Q: What does DFT (r2SCAN) give for K3AlO3 [C2/m]?
A: The net moment per formula unit is 0.00 μB.

Task: estimate the r2SCAN+rVV10 result for In2Ga3O10As [P-3].
Answer: total magnetic moment 0.00 μB/formula unit

Q: What does r2SCAN+rVV10 give for Ga2La2Te [R-3m]?
A: The net magnetic moment per f.u. is 0.00 μ_B.

Task: estimate the DFT (r2SCAN) result for Nb2AlLaO8 [P-3m1].
Answer: net moment 0.00 μB/formula unit

Task: estimate the r2SCAN0 result for MnPS3 [C2/m] (remark: in its own antiferromagnetic order).
Answer: total magnetic moment 0.00 μB/formula unit

Q: What does DFT (PBE) give for Mo2VTiHf2 [P222_1]?
A: The total spin moment is 0.00 μB per formula unit.

Q: What does r2SCAN0 give for CrHg7Rb16F32 [P4/mmm] (remark: the magnetic order is undecided)?
A: The total magnetic moment is 3.50 μB per formula unit.

Task: estimate the r2SCAN+rVV10 result for CaBaTe2 [R-3m].
Answer: net moment per formula unit 0.00 μB

Q: What does DFT (r2SCAN) give for SnHgRa2 [Amm2]?
A: The net magnetic moment is 0.00 μB per formula unit.

Q: What does DFT (PBEsol) give for HfGe2 [P6_222]?
A: The net magnetic moment per f.u. is 0.00 μ_B.

Q: What does r2SCAN+rVV10 give for Ba3O8 [P-1]?
A: The magnetic moment per formula unit is 0.00 μB.

Task: estimate the r2SCAN+D4 result for Bi3SbTe6 [R3m].
Answer: total spin moment 0.00 μB per formula unit